Ti2NbMo2(110) slab (I4/mmm, #139) by the study of adsorption in HSE06+D4 (starting from r2SCAN's structures) -> oxygen adsorption energy E_ads at the HSE06-D4 level -2.871 eV